Calculated properties

HSE06 run on hexagonal ZrO in P-62m finished: N(E) within ~0.2 eV of E_F = 0.017 states/eV per atom